Task: estimate the r2SCAN+rVV10 result for Cs2Cu2S4U (C2/m, monoclinic).
Answer: volume of the unit cell (18 atoms) 443.2 Å³

Task: estimate the DFT (r2SCAN) result for Ba2GaPPt6 (R-3m, rhombohedral).
Answer: cell volume V (hexagonal axes) 632.7 Å³ and number of atoms in the cell 30

Q: What does DFT (PBEsol) give for Ba3Mg2Cu2P4 (P-3m1)?
A: The cell volume (11 atoms) is 256.2 Å³.

Q: What does PET-MAD-S 1.6 (machine-learned potential) give for Sc3Rh2Pt (P4/mmm)?
A: The conventional cell volume is 101.3 Å³ and the number of atoms in the cell is 6.

Q: What does PET-OMAD-S (machine-learned potential) give for ScAlN2 (R-3m)?
A: The unit cell volume (hexagonal axes) is 116.8 Å³ and the number of atoms in the cell is 12.

Q: What does r2SCAN+rVV10 give for B2 cesium iodide?
A: The unit-cell volume is 93.36 Å³, the number of atoms in the cell is 2 and the volume per atom is 46.68 Å³.

Task: estimate the DFT (PBEsol) result for chalcopyrite silver aluminium sulfide.
Answer: unit cell volume 331.0 Å³ and number of atoms in the cell 16

Q: What does DFT (r2SCAN) give for Li2BaSiS4 (I-42m)?
A: The unit cell volume is 352.3 Å³, the number of atoms in the cell is 16 and the volume per atom is 22.02 Å³.

Q: What does r2SCANh give for AlLi6Mg6P8Sc (F-43m, cubic)?
A: The volume of the unit cell is 1680 Å³, the number of atoms in the cell is 88 and the volume per atom is 19.09 Å³.

Q: What does bond-order (force field) give for ordered Cd0.6Zn0.4Te (Cm, monoclinic)?
A: The unit-cell volume (20 atoms) is 624.3 Å³.

Q: What does r2SCAN+rVV10 give for C15H10ClNO2 (P-1, triclinic)?
A: The unit cell volume is 592.2 Å³, the number of atoms in the cell is 58 and the volume per atom is 10.21 Å³.

Q: What does DFT (r2SCAN) give for MgNiO4Sn (Imma, orthorhombic)?
A: The unit cell volume is 319.8 Å³ and the number of atoms in the cell is 28.

Task: estimate the hybrid DFT (HSE06) result for Ru3Ta (P63/mmc, hexagonal).
Answer: unit cell volume 114.6 Å³, number of formula units Z 2 and volume per atom 14.33 Å³

Task: estimate the PBE+D3(BJ) result for Hf2Sn2Se7S (Cm).
Answer: unit cell volume 599.3 Å³ and number of formula units Z 2

Q: What does r2SCAN+U give for CeO5V2 (Cmcm, orthorhombic)?
A: The unit cell volume (32 atoms) is 368.3 Å³.

Q: What does AM05 give for CuAl2-type Ta2Ni (I4/mcm)?
A: The cell volume V (Z = 4) is 181.9 Å³.

Q: What does PBEsol+SOC give for rock-salt indium monoselenide (Fm-3m, cubic)?
A: The unit cell volume (8 atoms) is 196.0 Å³.

Q: What does DFT (PBEsol) give for Pb3Se4Sn (I4/mmm, tetragonal)?
A: The unit cell volume (Z = 2) is 446.5 Å³.

Task: estimate the DFT (PBE) result for gallium arsenide.
Answer: volume of the unit cell (8 atoms) 189.9 Å³

Task: estimate the DFT-LDA result for Cd2PtZn (P4/mmm, tetragonal).
Answer: conventional cell volume (4 atoms) 66.98 Å³

Task: estimate the DFT-LDA result for ordered Ga0.25Al0.75Sb (P3m1, trigonal).
Answer: conventional cell volume (8 atoms) 225.8 Å³

Q: What does DFT (PBE) give for C6Cr21Ga2 (Fm-3m, cubic)?
A: The unit cell volume (Z = 4) is 1199 Å³ and the volume per atom is 10.34 Å³.

Task: estimate the DFT (r2SCAN) result for NiAs-type IrSn.
Answer: volume of the unit cell 77.66 Å³ and number of atoms in the cell 4

Q: What does vdW-DF-cx give for stannite CZTS?
A: The conventional cell volume (16 atoms) is 318.8 Å³.